Mn6Si2B(20-21) surface in P-62m was studied in r²SCAN, where its specific surface energy equals 1.95 J m-2.
Within r2SCAN+rVV10, rhombohedral antimony tritelluride(01-111) surface in R-3m (terminated by Te (out of SbTe) over Sb (out of SbTe) and Te) is found to have a specific surface energy of 0.31 J m-2.